Calculated properties

crystal, space group, functional, result
KLaPdO3, C2/m, r²SCAN, average Bader volume per K atom 18.8 Å³; average Bader volume per La atom 18.4 Å³; average Bader volume per Pd atom 17.4 Å³; average Bader volume per O atom 13.9 Å³
Cr2RuC, R3m, r²SCAN, average Bader volume per Cr atom 8.8 Å³; average Bader volume per Ru atom 16.3 Å³; average Bader volume per C atom 8.9 Å³
tetragonal ScHfZnIn, No. 99, r²SCAN, average Bader volume per Sc atom 12.9 Å³; average Bader volume per Hf atom 17.8 Å³; average Bader volume per Zn atom 21.7 Å³; average Bader volume per In atom 27.0 Å³
orthorhombic LiTmSiO₄, No. 62, r²SCAN, average Bader volume per Li atom 3.2 Å³; average Bader volume per Tm atom 12.5 Å³; average Bader volume per Si atom 2.8 Å³; average Bader volume per O atom 15.7 Å³
V6MnRu5, Immm, r²SCAN, average Bader volume per V atom 9.6 Å³; average Bader volume per Mn atom 13.2 Å³; average Bader volume per Ru atom 17.8 Å³
PbFCl-type EuOCl, P4/nmm, r²SCAN, average Bader volume per Eu atom 15.7 Å³; average Bader volume per O atom 12.2 Å³; average Bader volume per Cl atom 25.5 Å³
rhombohedral Sr₉As₄S₁₅, No. 160, r2SCAN+rVV10, average Bader volume per Sr atom 18.9 Å³; average Bader volume per As atom 20.6 Å³; average Bader volume per S atom 31.0 Å³
tetragonal CaNi₂RhB, No. 123, r²SCAN, average Bader volume per Ca atom 11.4 Å³; average Bader volume per Ni atom 13.8 Å³; average Bader volume per Rh atom 18.5 Å³; average Bader volume per B atom 7.8 Å³
Cu4Au, C2/m, r²SCAN, average Bader volume per Cu atom 11.6 Å³; average Bader volume per Au atom 17.6 Å³
orthorhombic CuScSnS₃, No. 62, r²SCAN, average Bader volume per Cu atom 13.3 Å³; average Bader volume per Sc atom 10.1 Å³; average Bader volume per Sn atom 25.0 Å³; average Bader volume per S atom 25.8 Å³
orthorhombic Pt₆Zn₅Ga, No. 71, r²SCAN, average Bader volume per Pt atom 18.3 Å³; average Bader volume per Zn atom 10.2 Å³; average Bader volume per Ga atom 10.3 Å³
hexagonal SrCuSi, No. 194, r²SCAN, average Bader volume per Sr atom 19.7 Å³; average Bader volume per Cu atom 20.8 Å³; average Bader volume per Si atom 27.4 Å³